Computed values

Task: estimate the HSE06 result for dibismuth tetroxide [C2/c] (under uniaxial strain of -2.4% in the [100] direction).
Answer: lowest optical phonon frequency at Γ (imaginary shown as negative) 61.91 1/cm